Simulation summary

Task: estimate the SevenNet-l3i5 (machine-learned potential) result for Ca2CuO4Zn [P4/mmm].
Answer: formation energy from the elements -1.76 eV per atom

Task: estimate the r²SCAN+rVV10 result for vanadium incorporated on the silicon sublattice in high-temperature BaO3Si (1-in-8 replacement).
Answer: energy of substitution 1.64 eV

Task: estimate the r²SCAN with HSE06 band edges result for interstitial Li in alpha-KHF2 [I4/mcm] (in the growth that favours it most).
Answer: defect formation energy with E_F halfway between the VBM and CBM 1.23 eV

Q: What does r²SCAN+rVV10 give for PtSbTe4 [P2/m]?
A: The Drude plasma frequency is 3.70 eV, the r.m.s. Fermi speed is 6.19 ×10⁵ m/s, the ρ_0λ product is 23.5 ×10⁻¹⁶ Ω m², the lowest plasma frequency ω_p is 3.24 eV, the Drude plasma energy (maximum over directions) is 4.03 eV and the ρλ product along the best axis is 19.7 ×10⁻¹⁶ Ω m².

Task: estimate the r2SCAN meta-GGA result for Mn9ScTa2 [R-3m].
Answer: average Bader volume of Sc 11.6 Å^3, average Bader volume of Ta 17.4 Å^3 and average Bader volume of Mn 14.5 Å^3

Task: estimate the HSE06 hybrid DFT result for Ga4N3P [Cm].
Answer: calculated minimum direct energy gap 0.515 eV

Q: What does r²SCAN+rVV10 give for NH4ZrF5·H2O [P21/c]?
A: The bulk modulus is 32 GPa.

Task: estimate the r²SCAN+U result for CoWO3F2 [Cmcm].
Answer: c-axis hole effective mass 5.4 m_e and m_h* (∥ a) 6.1 m_e